Calculated properties

formula; space group; theory; result
monoclinic Rb2TlAs; P2_1/m, #11; r2SCAN+rVV10; "average QTAIM atomic volume of Rb 32.5 Å3; average QTAIM atomic volume of Tl 43.9 Å3; average QTAIM atomic volume of As 45.5 Å3"
rhombohedral Ta2Mn3Ir; R-3m, #166; r2SCAN; formation energy from the elements -0.30 eV per atom